At the revTPSS level, α-MnS in Fm-3m shows a computed least direct gap of 1.40 eV.
According to r2SCAN+rVV10, Pm-3m LuPd(110) on Fm-3m NaCl(110) (remark: this method failed a lab check: work of separation) has a work of separation of 0.634 J/m².